InGa5BN7 (R3m)
functional: GGA-PBEsol
remark: doubtful: the cell is unstable against strain in DFT
c11: 43.52 GPa
c12: 391.0 GPa
c13: 98.02 GPa
c33: 430.6 GPa
c44: 66.81 GPa

calcium tin arsenide CaSnAs2 (I-42d)
functional: GGA-PBEsol
remark: doubtful: the cell is unstable against strain in DFT
c11: 97.82 GPa
c12: 42.55 GPa
c13: 30.39 GPa
c33: 23.45 GPa
c44: 10.94 GPa